{"compound": "monoclinic H1 K1 S1", "space_group": "P2_1/m", "method": "HSE06+BSE", "binding energy of the lowest direct exciton [eV]": 0.727, "energy of the lowest bright exciton [eV]": 3.688, "refractive index at 589 nm with excitons": 1.919}
{"compound": "CoAuSn4", "space_group": "P4/mmm", "method": "r2SCAN meta-GGA", "remark": "without LO-TO splitting", "highest zone-center phonon [cm⁻¹]": 172}
{"compound": "orthorhombic Au4 Sn4 Sr3", "space_group": "Immm", "method": "r2SCAN meta-GGA", "volume [Å³ per atom]": 25.7}
{"compound": "orthorhombic C1 N3 Nb1 Zr3", "space_group": "Pmm2", "method": "PET-OMat-S (machine-learned potential)", "volume [Å³ per atom]": 12.0}